DFT results

[PBEsol] tetragonal BCo₂ [I4/mcm], -1.2% biaxial strain parallel to (001): E_strain = 3.625 meV atom⁻¹, mean biaxial stress (tension positive) = -6.130 GPa
[Stillinger-Weber (force field)] orthorhombic HgS₃Se₂Zn₄ [Imm2], +1.2% biaxial strain parallel to (100): E_strain = 2.318 meV atom⁻¹, mean biaxial stress (tension positive) = 1.385 GPa
[r2SCAN+D3(BJ)] monoclinic I₆NaTa [C2/m], +1% biaxial strain parallel to (010): E_strain = 0.778 meV atom⁻¹, mean biaxial stress (tension positive) = 0.311 GPa
[r2SCAN] rhombohedral Al₂AsP [R3m], -1.6% biaxial strain parallel to (101̄0): E_strain = 6.158 meV atom⁻¹, mean biaxial stress (tension positive) = -2.854 GPa
[CHGNet 0.3.0 (machine-learned potential)] CaIrO3-type GeMgO₃, +1% biaxial strain parallel to (100): E_strain = 1.931 meV atom⁻¹, mean biaxial stress (tension positive) = 3.314 GPa
[LDA] 2H-S₂Sn, sheared by +1.5% between the [0001] and [112̄0] axes (remark: doubtful: it relaxed to a cell whose proportions differ from the given one's by over 8%): E_strain = 0.258 meV atom⁻¹, shearing stress = 0.238 GPa
[r2SCAN] cubic BNbO₄ [F4̄3m], +2% biaxial strain parallel to (001): E_strain = 5.437 meV atom⁻¹, mean biaxial stress (tension positive) = 2.389 GPa
[r2SCAN] tetragonal GeHf₂O₈Sn [I4̄m2], sheared by +0.75% between the [110] and [001] axes: E_strain = 0.174 meV atom⁻¹, shearing stress = 0.515 GPa
[PBEsol] trigonal STe₂Zn₃ [P3m1], +1% [11̄00] uniaxial strain, lateral dimensions fixed: E_strain = 0.540 meV atom⁻¹, uniaxial stress (tension positive) = 0.871 GPa
[r2SCAN] wurtz-stannite Cu₂S₄SiZn, +0.75% biaxial strain parallel to (001): E_strain = 1.073 meV atom⁻¹, mean biaxial stress (tension positive) = 1.268 GPa
[r2SCAN+SOC] cubic AlAu₄Ga₃Zr₄ [P4̄3m], +2% [001] uniaxial strain: E_strain = 2.865 meV atom⁻¹, uniaxial stress (tension positive) = 2.229 GPa
[PET-MAD-S 1.6 (machine-learned potential)] β-O₃Te, +1.6% (101̄0) biaxial strain, out-of-plane dimension fixed: E_strain = 6.140 meV atom⁻¹, mean biaxial stress (tension positive) = 5.140 GPa
[PET-OMat-S (machine-learned potential)] Co2Ru4Ni6Cu3 [C2/m], -2.25% uniaxial strain along [010], other dimensions held: E_strain = 6.996 meV atom⁻¹, uniaxial stress (tension positive) = -8.765 GPa
[PBEsol] orthorhombic Co₃HfIn₃Zn₃Zr₂ [Imm2], +0.5% biaxial strain parallel to (001): E_strain = 0.245 meV atom⁻¹, mean biaxial stress (tension positive) = 0.503 GPa
[PET-OMat-S (machine-learned potential)] tetragonal FeIrPt₆ [I4/mmm], +1% biaxial strain parallel to (001): E_strain = 2.288 meV atom⁻¹, mean biaxial stress (tension positive) = 2.397 GPa
[MACE-MPA-0 (machine-learned potential)] TaSbRh6 [P4/mmm], -3.6% uniaxial strain along [110]: E_strain = 22.93 meV atom⁻¹, uniaxial stress (tension positive) = -14.12 GPa
[SCAN+rVV10] orthorhombic AlGaN₃Sc [Imm2], +0.75% [010] uniaxial strain: E_strain = 0.495 meV atom⁻¹, uniaxial stress (tension positive) = 2.170 GPa
[SOGGA] In2Si2O7 [C2/m], +1% uniaxial strain along [001]: E_strain = 0.485 meV atom⁻¹, uniaxial stress (tension positive) = 1.446 GPa
[PET-MAD-S 1.6+D3(BJ) (machine-learned potential)] orthorhombic AsGa₂O₈Ta [Cmmm], -3.6% (010) biaxial strain, out-of-plane dimension fixed: E_strain = 63.34 meV atom⁻¹, mean biaxial stress (tension positive) = -30.71 GPa
[WC] ZnSnP14 [Pnma], +3% uniaxial strain along [010], other dimensions held: E_strain = 8.944 meV atom⁻¹, uniaxial stress (tension positive) = 4.735 GPa
[PET-OMat-S (machine-learned potential)] orthorhombic B₄Ta₃Ti [Pmm2], +2.4% [001] uniaxial strain, lateral dimensions fixed: E_strain = 9.896 meV atom⁻¹, uniaxial stress (tension positive) = 11.19 GPa
[r2SCAN] rhombohedral SSe₃Sn₅Te [R3m], -0.75% [0001] uniaxial strain: E_strain = 6.388 meV atom⁻¹, uniaxial stress (tension positive) = 1.204 GPa
[MACE-MPA-0 (machine-learned potential)] orthorhombic AlBP₂ [Pmn2₁], +1.6% [001] uniaxial strain: E_strain = 1.550 meV atom⁻¹, uniaxial stress (tension positive) = 1.957 GPa
[r2SCAN] tetragonal CdHg₂MgSe₄ [I4̄2m], +2% biaxial strain parallel to (110): E_strain = 5.225 meV atom⁻¹, mean biaxial stress (tension positive) = 1.514 GPa
[PET-OMAD-S+D3(BJ) (machine-learned potential)] WMo2S2Se4 [Cm], -1.2% biaxial strain in the (001) plane: E_strain = 2.538 meV atom⁻¹, mean biaxial stress (tension positive) = -1.956 GPa
[PET-OMat-S (machine-learned potential)] trigonal CoCu₂Ni₃ [P3m1], -1.2% [112̄0] uniaxial strain: E_strain = 1.221 meV atom⁻¹, uniaxial stress (tension positive) = -2.985 GPa
[vdW-DF3-opt2] triclinic Ge₄P₄Ru [P1], +3% (001) biaxial strain, out-of-plane dimension fixed: E_strain = 24.28 meV atom⁻¹, mean biaxial stress (tension positive) = 6.689 GPa
[SOGGA] orthorhombic AlBiS [Cmc2₁], -3% (001) biaxial strain, out-of-plane dimension fixed (remark: doubtful): E_strain = 16.61 meV atom⁻¹
[PET-MAD-S 1.6 (machine-learned potential)] rocksalt NZr [Fm3̄m], +0.8% biaxial strain parallel to (110): E_strain = 2.014 meV atom⁻¹, mean biaxial stress (tension positive) = 3.261 GPa
[r2SCAN+D3(BJ)+SOC] orthorhombic Mg₅S₃SeTe [Imm2], sheared by +4.5% between the [100] and [010] axes: E_strain = 1.901 meV atom⁻¹, shearing stress = 0.544 GPa
[SOGGA] tetragonal Pb₂SeTe [P4/nmm], +1.6% biaxial strain parallel to (001): E_strain = 6.569 meV atom⁻¹, mean biaxial stress (tension positive) = 2.080 GPa
[r2SCAN] cubic AsCs₂F₆Rb [Fm3̄m], -0.8% [110] uniaxial strain: E_strain = 0.107 meV atom⁻¹, uniaxial stress (tension positive) = -0.195 GPa